{"formula": "MnMgSi2O6", "sg": "C2/c", "xc": "r2SCAN+U", "mean vibrational wavenumber of the Mg sublattice [cm^-1]": 310, "mean vibrational wavenumber of the Mn sublattice [cm^-1]": 200, "mean vibrational wavenumber of the Si sublattice [cm^-1]": 589, "mean vibrational wavenumber of the O sublattice [cm^-1]": 505}
{"formula": "C2H10CdCl4N2 (ethylenediammonium tetrachlorocadmate)", "sg": "P21/c", "xc": "r2SCAN+rVV10", "mean vibrational wavenumber of the N sublattice [cm^-1]": 705, "mean vibrational wavenumber of the H sublattice [cm^-1]": 1742, "mean vibrational wavenumber of the Cd sublattice [cm^-1]": 104, "mean vibrational wavenumber of the C sublattice [cm^-1]": 811, "mean vibrational wavenumber of the Cl sublattice [cm^-1]": 144}
{"formula": "Rh2ThSi2", "sg": "I4/mmm", "xc": "r²SCAN", "mean vibrational wavenumber of the Th sublattice [cm^-1]": 96, "mean vibrational wavenumber of the Rh sublattice [cm^-1]": 167, "mean vibrational wavenumber of the Si sublattice [cm^-1]": 312}
{"formula": "Re2LuBa4O12", "sg": "R-3m", "xc": "r²SCAN", "DOS-weighted average phonon frequency ω_av [cm^-1]": 292, "Debye temperature from the first moment of the phonon density of states [K]": 560, "maximum phonon gap [cm^-1]": 62, "zero-point energy [meV per atom]": 54.3, "gravimetric heat capacity at constant volume (298 K) [J/(g K)]": 0.301}
{"formula": "Dy2O2S", "sg": "P-3m1", "xc": "r²SCAN", "mean vibrational wavenumber of the Dy sublattice [cm^-1]": 140, "mean vibrational wavenumber of the O sublattice [cm^-1]": 424, "mean vibrational wavenumber of the S sublattice [cm^-1]": 247}
{"formula": "La2MgRuO6", "sg": "R-3", "xc": "r²SCAN", "mean vibrational wavenumber of the La sublattice [cm^-1]": 119, "mean vibrational wavenumber of the Mg sublattice [cm^-1]": 357, "mean vibrational wavenumber of the Ru sublattice [cm^-1]": 263, "mean vibrational wavenumber of the O sublattice [cm^-1]": 387}
{"formula": "ordered Sn0.75Ge0.25", "sg": "P-4m2", "xc": "r²SCAN", "mean vibrational wavenumber of the Sn sublattice [cm^-1]": 125, "mean vibrational wavenumber of the Ge sublattice [cm^-1]": 163}
{"formula": "ScLaSe3", "sg": "Pnma", "xc": "r2SCAN+rVV10", "DOS-weighted average phonon frequency ω_av [cm^-1]": 143, "Debye temperature from the first moment of the phonon density of states [K]": 274, "maximum phonon gap [cm^-1]": 12, "zero-point energy [meV per atom]": 26.6, "gravimetric heat capacity at constant volume (298 K) [J/(g K)]": 0.283}
{"formula": "IrLaF7", "sg": "P21/c", "xc": "r²SCAN", "mean vibrational wavenumber of the La sublattice [cm^-1]": 143, "mean vibrational wavenumber of the Ir sublattice [cm^-1]": 196, "mean vibrational wavenumber of the F sublattice [cm^-1]": 296}
{"formula": "Cu2TlO2", "sg": "Imma", "xc": "r²SCAN", "mean vibrational wavenumber of the Tl sublattice [cm^-1]": 57, "mean vibrational wavenumber of the Cu sublattice [cm^-1]": 181, "mean vibrational wavenumber of the O sublattice [cm^-1]": 427}